Crystal, Symmetry, Method, Result
As1 Nb4 P3, "C2, No. 5", HSE06, conventional cell volume 256.6 Å³; number of formula units Z 2
Ag1 Hg2 In1 S1 Se3, "Cm, No. 8", r²SCAN, volume of the unit cell 445.8 Å³; number of atoms in the cell 16
Al1 Cu1, "R-3m, No. 166", PBEsol, conventional cell volume (hexagonal axes) 80.43 Å³; number of atoms in the cell 6
thallium tetrachlorozincate (Tl2ZnCl4), "P2_1/m, No. 11", r2SCAN+rVV10, unit-cell volume (14 atoms) 387.7 Å³
Hf1 Ta1, "Pm-3m, No. 221", PET-OMAD-S (machine-learned potential), volume of the unit cell 38.54 Å³; number of atoms in the cell 2; volume per atom 19.27 Å³
Mg1 O2 Zn1, "P-4m2, No. 115", r²SCAN, unit cell volume 47.29 Å³; number of formula units Z 1; volume per atom 11.82 Å³
thallium dihydrogen phosphate (TlH2PO4), "P-1, No. 2", r²SCAN, unit cell volume 839.7 Å³; number of formula units Z 8
Ir1 Pd1, "R-3m, No. 166", HISS, volume of the unit cell (hexagonal axes) 84.80 Å³; number of formula units Z 3
Cu1 Fe1 O6 Sr2, "P4/mmm, No. 123", r2SCAN+U, unit cell volume 112.8 Å³; number of formula units Z 1
Cl8 Cu1 Ga2 K1, "P-3, No. 147", r2SCAN+rVV10, unit-cell volume (Z = 1) 292.3 Å³
Ce1 Pt3, "Pm-3m, No. 221", PBEsol, volume of the conventional unit cell 69.44 Å³; number of atoms in the cell 4
N4 Ti1 V1 Zr1, "Cmc2_1, No. 36", PET-OMat-S (machine-learned potential), volume of the conventional unit cell (Z = 4) 286.6 Å³
Bi4 Sn1 Te7, "P-3m1, No. 164", rev-vdW-DF2, unit-cell volume (Z = 1) 412.6 Å³
In4 Pd1 Pt1 Zr2, "P4/mmm, No. 123", r²SCAN, conventional cell volume (8 atoms) 157.9 Å³; volume per atom 19.74 Å³
Co4 Ni4 Pt1, "I4/mmm, No. 139", PBEsol, conventional cell volume (18 atoms) 197.0 Å³
Cd1 Hg1 S2, "P3m1, No. 156", Stillinger-Weber (force field), unit cell volume (4 atoms) 99.94 Å³
Mo4 Nd2 O15, "P-1, No. 2", r²SCAN, volume of the unit cell (Z = 2) 648.5 Å³; volume per atom 15.44 Å³
Al3 Cu1 Ti4, "P3m1, No. 156", HSE06, unit-cell volume 129.3 Å³; number of atoms in the cell 8
Co2 Ga3 Sc1, "Cmcm, No. 63", r²SCAN, unit cell volume (24 atoms) 350.6 Å³
Ti4Au4AlTl3, P-43m, PBEsol, unit cell volume 243.4 Å³; number of atoms in the cell 12
Na2SrPbBr6, R3, r2SCAN+rVV10+SOC, "cell volume (hexagonal axes, 30 atoms) 978.7 Å³"
C6 Ta2 Ti1 W3, "P4mm, No. 99", SG4, cell volume V (12 atoms) 125.0 Å³
Hf1 N2 Ti1, "P4/mmm, No. 123", PET-MAD-S 1.6 (machine-learned potential), volume of the conventional unit cell 42.83 Å³; number of formula units Z 1
Co1 Cu1 O6 Sr2, "P4/mmm, No. 123", PBEsol, unit cell volume (10 atoms) 110.4 Å³
Hg4OTe3, P3m1, LDA, unit-cell volume 233.0 Å³; number of atoms in the cell 8
Ga2 Ni2 Sr1, "I4/mmm, No. 139", MACE-MPA-0 (machine-learned potential), cell volume V (10 atoms) 189.9 Å³
Fe7 Ni1, "Pmmm, No. 47", PET-OMat-S (machine-learned potential), cell volume V (8 atoms) 92.11 Å³
Cu2ZnBr4, P-42m, revTPSS, unit cell volume (Z = 1) 175.1 Å³; volume per atom 25.01 Å³
MnCu4C2S2, P-1, r2SCAN+rVV10, volume of the conventional unit cell (Z = 8) 1037 Å³
CsI2Cl, R-3m, TM, volume of the conventional unit cell (hexagonal axes) 499.8 Å³; number of formula units Z 3
Al4 Cu1 Rh1, "I422, No. 97", AM05, volume of the conventional unit cell (12 atoms) 177.9 Å³
LiAl2(OH)6Br, P63/mcm, r2SCAN+rVV10, cell volume (Z = 2) 332.2 Å³